Calculated properties

compound	symmetry	system	method	remark	result
CaFe2O4-type strontium scandate	-	lithium-for-strontium substitution (Li_Sr), optimal growth conditions for forming the defect	r2SCAN with HSE06 band edges	-	E_form at the VBM (q = +1) 1.48 eV; E_form at the VBM (q = 0) 2.00 eV; E_form at the VBM (q = -1) 2.65 eV
monoclinic Ag2HgGeSeS3	No. 8	selenium vacancy (V_Se), optimal growth conditions for forming the defect	r2SCAN with HSE06 band edges	further charges may be stable	E_form at the VBM (q = +2) 0.19 eV; E_form at the VBM (q = +1) 1.03 eV; E_form at the VBM (q = 0) 1.19 eV
GaAlN2	P3m1	interstitial H, in the growth that favours it most	r2SCAN with HSE06 band edges	-	E_form at the VBM (q = +1) 0.07 eV; E_form at the VBM (q = 0) 3.56 eV; E_form at the VBM (q = -1) 5.57 eV
orthorhombic calcium gallate	No. 33	chlorine-for-oxygen substitution (Cl_O), Wyckoff site 4a, (x, y, z) = (0.09, 0.13, 0.52), atomic chemical potentials minimizing the defect formation energy	r2SCAN with HSE06 band edges	-	E_form at the VBM (q = +1) -1.99 eV; E_form at the VBM (q = -1) 7.07 eV
rhombohedral Mg2BrCl3	No. 166	oxygen-for-chlorine substitution (O_Cl), optimal growth conditions for forming the defect	r2SCAN+rVV10 with HSE06 band edges	-	E_form at the VBM (q = +1) 1.50 eV; E_form at the VBM (q = 0) 2.76 eV; E_form at the VBM (q = -1) 4.77 eV
In7GaP8	F-43m	Tb on In's site, site 24g at 0.0 0.25 0.25, in the growth that favours it most	r2SCAN+rVV10 with HSE06 band edges	-	E_form at the VBM (q = 0) 1.81 eV
trigonal BaMg5Bi4	No. 164	bismuth vacancy (V_Bi), 2d site at (1/3, 2/3, 0.4), at the chemical potential limit minimizing the defect formation energy	r2SCAN+rVV10 with HSE06 band edges	-	E_form at the VBM (q = +3) 1.65 eV; E_form at the VBM (q = +2) 1.61 eV; E_form at the VBM (q = +1) 1.36 eV; E_form at the VBM (q = 0) 1.88 eV; E_form at the VBM (q = -1) 2.56 eV; E_form at the VBM (q = -2) 3.44 eV
LaAlO3	Cmcm	Cl on O's site, site 8f at 0 0.31 0.09, in the growth that favours it most	r2SCAN with HSE06 band edges	further charges may be stable	E_form at the VBM (q = +1) -1.89 eV
cubic CdZn3Te4	No. 215	cadmium antisite on the zinc site (Cd_Zn), optimal growth conditions for forming the defect	r2SCAN+rVV10 with HSE06 band edges	-	E_form at the VBM (q = 0) 0.02 eV
β-mercury sulfide	-	mercury self-interstitial (Hg_i), optimal growth conditions for forming the defect	r2SCAN+rVV10 with HSE06 band edges	further charges may be stable; From another starting structure this defect rearranged the whole cell, so a lower form exists, its energies are upper limits, and its levels may be wrong	E_form at the VBM (q = +2) -0.56 eV; E_form at the VBM (q = +1) -0.18 eV; E_form at the VBM (q = 0) 0.21 eV
karrooite (magnesium dititanate)	-	oxygen self-interstitial (O_i), optimal growth conditions for forming the defect	r2SCAN with HSE06 band edges	further charges may be stable	E_form at the VBM (q = 0) 2.03 eV; E_form at the VBM (q = -1) 5.78 eV; E_form at the VBM (q = -2) 8.06 eV
orthorhombic MgB12C2	No. 74	carbon vacancy (V_C), optimal growth conditions for forming the defect	r2SCAN with HSE06 band edges	further charges may be stable	E_form at the VBM (q = +1) 2.34 eV; E_form at the VBM (q = 0) 3.23 eV; E_form at the VBM (q = -1) 4.87 eV; E_form at the VBM (q = -2) 7.22 eV; E_form at the VBM (q = -3) 10.87 eV
monoclinic barium calcium carbonate	No. 11	calcium vacancy (V_Ca), optimal growth conditions for forming the defect	r2SCAN with HSE06 band edges	further charges may be stable	E_form at the VBM (q = -1) 4.10 eV; E_form at the VBM (q = -2) 6.19 eV
chalcopyrite silver gallium selenide	-	selenium antisite on the gallium site (Se_Ga), optimal growth conditions for forming the defect	r2SCAN+rVV10 with HSE06 band edges	-	E_form at the VBM (q = +1) 1.23 eV; E_form at the VBM (q = 0) 1.71 eV; E_form at the VBM (q = -1) 2.44 eV; E_form at the VBM (q = -2) 3.85 eV; E_form at the VBM (q = -3) 5.54 eV
orthorhombic Ba2AgSi3	No. 70	barium vacancy (V_Ba), 16g site at (0.12, 0.12, 0.0), under growth conditions most favorable to the defect	r2SCAN with HSE06 band edges	-	E_form at the VBM (q = 0) 1.90 eV; E_form at the VBM (q = -1) 1.90 eV; E_form at the VBM (q = -2) 1.94 eV
triclinic Rb3Pr3P4S16	No. 2	barium-for-rubidium substitution (Ba_Rb), 2i site at (0.23, 0.42, 0.65), under the growth conditions most favorable for the defect	r2SCAN+rVV10 with HSE06 band edges	further charges may be stable	E_form at the VBM (q = +1) -1.10 eV